Simulation summary

At the r²SCAN with HSE06 band edges level, a magnesium substitutional on lanthanum (Mg_La) in orthorhombic SrLaInO4 (Pca2_1, No. 29) (growth conditions giving the lowest defect formation energy) shows a formation energy with Fermi level at valence band top (charge +1) of 1.90 eV, a formation energy with Fermi level at valence band top (charge 0) of 2.16 eV and a formation energy with Fermi level at valence band top (charge -1) of 3.20 eV.
According to r²SCAN with HSE06 band edges, a missing calcium atom (v_Ca) in triclinic CaHfTi2O7 (P-1, No. 2) (2i, frac. coords. 0.0 0.25 0.01, growth conditions minimizing the defect's E_form) has a formation energy with Fermi level at valence band top (charge +4) of 0.62 eV, a formation energy with Fermi level at valence band top (charge +3) of 1.26 eV, a formation energy with Fermi level at valence band top (charge +2) of 1.19 eV, a formation energy with Fermi level at valence band top (charge +1) of 2.24 eV, a formation energy with Fermi level at valence band top (charge -1) of 5.01 eV and a formation energy with Fermi level at valence band top (charge -2) of 6.06 eV.
According to r²SCAN with HSE06 band edges, an oxygen substitutional on phosphorus (O_P) in rhombohedral CdGaPS (R3m, No. 160) (growth conditions giving the lowest defect formation energy) has a formation energy with Fermi level at valence band top (charge +1) of 0.89 eV, a formation energy with Fermi level at valence band top (charge 0) of 2.64 eV, a formation energy with Fermi level at valence band top (charge -1) of 3.87 eV and a formation energy with Fermi level at valence band top (charge -2) of 6.99 eV.
At the r²SCAN with HSE06 band edges level, a fluorine substitutional on selenium (F_Se) in tetragonal AgCuHgSiSe4 (I-4, No. 82) (growth conditions giving the lowest defect formation energy) (remark: further charges may be stable) shows a formation energy with Fermi level at valence band top (charge +1) of 0.37 eV and a formation energy with Fermi level at valence band top (charge -1) of 1.96 eV.